Computed values

compound, symmetry, method, mean atomic volume [Å^3/atom]
Nd₂MnReGa₂, #115, PBEsol, 21